Simulation summary

1. BaAs (Fm-3m): r²SCAN+rVV10 calculated density 4.70 g/cc, decomposition energy (negative if stable) 373 meV per atom, cohesive energy of the solid 3.57 eV per atom, Fermi-level density of states 1.44 per eV per atom
2. Li2ZrP2 (P-3m1, trigonal): r²SCAN+rVV10 calculated density 3.28 g/cc, decomposition energy (negative if stable) -15 meV per atom, cohesive energy of the solid 4.35 eV per atom
3. HfZrSe3S3 (Pm, monoclinic): r²SCAN+rVV10 calculated density 5.69 g/cc, decomposition energy (negative if stable) 14 meV per atom, cohesive energy of the solid 5.08 eV per atom
4. Eu(OH)3 (P21/m): r²SCAN+rVV10 calculated density 5.23 g/cc, cohesive energy of the solid 4.43 eV per atom [experimental value: Eu(OH)3 (P63/m): density 5.37 g/cm³]
5. LiNiMnF6 (P42nm, tetragonal): r²SCAN+U calculated density 3.92 g/cc
6. Mn4TiO8 (C2/m, monoclinic): r²SCAN+U calculated density 4.68 g/cc
7. LaScS2 (R-3m, rhombohedral): r²SCAN+rVV10 calculated density 4.88 g/cc, decomposition energy (negative if stable) 40 meV per atom, cohesive energy of the solid 5.92 eV per atom, Fermi-level density of states 0.45 per eV per atom
8. NaAcVO4 (P4/nmm): r²SCAN calculated density 6.47 g/cc, decomposition energy (negative if stable) 43 meV per atom, cohesive energy of the solid 5.87 eV per atom